According to r2SCAN meta-GGA, a random alloy of BaZr0.238Sn0.762O3 (Pm-3m) has an E_mix of -11.4 meV atom⁻¹, an alloy interaction parameter of -0.313 eV per shared site, a density ρ of 6.92 g/cm³ and a unit-cell volume increase over the Vegard value of 0.0 %.

According to SevenNet-0+D3(BJ) (machine-learned potential), AlInGa2S4Se2 (P1) has a transverse sound velocity vt of the polycrystalline aggregate of 2.029 km s⁻¹ and a Debye temperature from elastic constants of 237.0 K.

At the r2SCAN meta-GGA level, Mn3Co4Ge (I4/mmm) shows an elastic constant C11 of 381 GPa, an elastic constant C12 of 84.3 GPa, an elastic constant C13 of 156 GPa, an elastic constant C33 of 303 GPa, an elastic constant C44 of 157 GPa and an elastic constant C66 of 78.2 GPa.

According to r²SCAN+rVV10 with HSE06 band edges, Pmmn RuB2(110) on Cmc21 SrBi2Ta2O9(110) (remark: this method failed a lab check: a barrier's change between two metals on one substrate) has an n-type SBH of 0.54 eV and a p-type SBH of 3.20 eV.

At the rev-vdW-DF2 level, PtNO2F6 (Cmmm) shows an atomic volume of 12.9 Å3/atom.

According to r²SCAN+U, K2Cu3Ge5O14 (P-1) (remark: with a line 98% as strong at 463 cm⁻¹) has a strongest IR peak wavenumber of 780 1/cm.

At the r2SCAN meta-GGA level, neutral antisite titanium on the zinc sublattice (Ti_Zn) in Sc2TiZnN (P4/mmm) (30-atom cell, μi = μi(pure element)) shows a formation energy of 2.04 eV.

According to r2SCAN meta-GGA, Sc3IrIn2Al3 (P-62m) has an average net Bader charge per Sc atom of 1.53 e, an average net Bader charge per Ir atom of -4.27 e, an average net Bader charge per In atom of -2.05 e and an average net Bader charge per Al atom of 1.26 e.

According to r²SCAN+rVV10, glassy In–Ga–Zn–O (29.4 at.% In, 7.3 at.% Ga, 4.1 at.% Zn and 59.2 at.% O) (remark: a learned potential made the glass; this method failed its lab check; its conductivities tend to be low) has an Allen-Feldman thermal conductivity at 300 K of 0.782 W/mK and a coefficient of thermal diffusivity at 300 K of 0.312 mm²/s.

At the r²SCAN+SOC level, Zr3MnO (Pm-3m) shows a calculated band gap of 0.00 eV.

According to r²SCAN with HSE06 band edges, ScSe on AlSb(001) (remark: this method failed its lab check) has an n-type SBH of 1.07 eV and a p-type SBH of 0.50 eV.

At the PBE0 level, a substitutional carbon impurity at the boron site next to a substitutional carbon impurity at the boron site (C_B–C_B) in c-BN shows a binding energy Eb (energy released on pairing) for (C_B–C_B)^•• from C_B^• + C_B^• of -0.81 eV, a binding energy Eb (energy released on pairing) for (C_B–C_B)^• from C_B^× + C_B^• of 0.53 eV and a binding energy Eb (energy released on pairing) for (C_B–C_B)^× from C_B′ + C_B^• of 1.54 eV.

According to r2SCAN meta-GGA, Y4CrOS6 (Pmn21) has an electron effective mass of 4.50 mₑ.

At the r2SCAN meta-GGA level, Sc4CoCu2Al (R-3m) shows an elastic constant C11 of 153 GPa, an elastic constant C12 of 71.9 GPa, an elastic constant C13 of 42.5 GPa, an elastic constant C33 of 178 GPa, an elastic constant C44 of 46.1 GPa and an elastic constant C14 of -12.1 GPa.

According to DFT (PBEsol), the (110) surface of Mg5Rh4Pd (P4/mmm) (4.4 Å film) has a surface formation energy of 1.54 J/m^2.

According to r²SCAN+rVV10 shifted to the HSE06 gap, C18H26F12HgN2P2S2 (P-1) has a long-wavelength refractive index of 1.70, a high-frequency relative permittivity of 2.91, a refractive index at a wavelength of 589 nm of 1.75, a Δn (long-wavelength limit) of 0.240, a birefringence at 589 nm of 0.284 and an Abbe coefficient of 22.